Simulation summary

1. Ca2Pt3ZnGe4 [P-4m2]: r²SCAN Re(ε) at 633 nm -7.3, ε2 at 633 nm 13
2. Eu2GaO3F [P4/nmm]: r²SCAN Re(ε) at 633 nm 5.2, ε2 at 633 nm 2.4
3. La7GeBi2N2 [I4/mmm]: r2SCAN+rVV10 Re(ε) at 633 nm 6.8, ε2 at 633 nm 9.4
4. GaPd3 [I4/mcm]: r²SCAN Re(ε) at 633 nm -2.1, ε2 at 633 nm 25
5. SnNi2As [Pmmn]: r²SCAN Re(ε) at 633 nm -5.3, ε2 at 633 nm 17
6. Sn4Pt3NiSr2 [P-4m2]: r²SCAN Re(ε) at 633 nm -7.9, ε2 at 633 nm 13
7. GaFe4Ti5 [P4/mmm]: r²SCAN Re(ε) at 633 nm 3.2, ε2 at 633 nm 22
8. Nb3GeB [Cmcm]: r²SCAN Re(ε) at 633 nm 2.6, ε2 at 633 nm 21
9. beta-Mn-type Re2Mo3C: r²SCAN Re(ε) at 633 nm -1.1, ε2 at 633 nm 33
10. RhNi3B2 [C2/m]: r²SCAN Re(ε) at 633 nm 0.39, ε2 at 633 nm 19
11. Rh2Y2Ca [P4/mbm]: r²SCAN Re(ε) at 633 nm -0.17, ε2 at 633 nm 18
12. Ba2PtGe3 [Fmmm]: r²SCAN Re(ε) at 633 nm 1.9, ε2 at 633 nm 9.5